trigonal HfSn2PtS8 [P3m1, no. 156] by B1WC -> calculated lowest direct bandgap 2.398 eV, median optical transition energy 5.668 eV